{"compound": "ordered Ba₂Sn₀.₅Ge₀.₅Bi₂", "space_group": "Cm, no. 8", "system": "(010)-plane biaxial strain: -1.2%", "method": "r²SCAN", "E(ε) − E(0) [meV/atom]": 2.279, "mean in-plane stress σ_∥ (positive = tensile) [GPa]": -0.700}
{"compound": "Ba14 Li1 N6 Na14", "space_group": "Fm3̄m, no. 225", "method": "r²SCAN", "shear modulus [GPa]": 4.1, "elastic modulus [GPa]": 10.4, "Poisson's ratio σ": 0.27, "D_calc [g cm⁻³]": 2.70, "bulk modulus under hydrostatic loading [GPa]": 7.4, "universal anisotropy factor A_U": 0.22}
{"compound": "ordered ZnTe₀.₅Se₀.₅", "space_group": "Cm, no. 8", "system": "Se antisite on the Te site, Wyckoff position 2a at (0.68, 0, 0.54), chemical potentials most favourable to the defect", "method": "r2SCAN+rVV10 with HSE06 band edges", "E_form at the VBM (q = 0) [eV]": 0.12}
{"compound": "Ca3 Ga1 Sb3", "space_group": "Pnma, no. 62", "method": "r2SCAN+rVV10", "normalized first moment of the occupied Sb 5p projected density of states about E_F [eV]": -2.18}
{"compound": "BaRuP", "space_group": "P4/nmm", "system": "(101) surface, 3.7 Å film", "method": "r2SCAN+SOC", "work function Φ [eV]": 3.52}
{"compound": "hafnium monoboride (HfB)", "space_group": "Cmcm, no. 63", "method": "r²SCAN", "worst-axis ρ_0λ [×10⁻¹⁶ Ω m²]": 21.4}
{"compound": "Ag2 Be1 Br1 I3", "space_group": "Cm, no. 8", "method": "PBEsol", "a-axis length [Å]": 9.093, "cell length b [Å]": 8.803, "unit cell dimension c [Å]": 7.113, "D_calc [g cm⁻³]": 5.051, "mean NN distance [Å]": 2.431, "angle β between the conventional lattice vectors a and c [degrees]": 127.7}
{"compound": "Ga4 Ir1 Zr1", "space_group": "Cmcm, no. 63", "method": "r²SCAN", "Re ε_r at 633 nm wavelength": 3.8, "imaginary part of the dielectric constant at a wavelength of 633 nm": 27}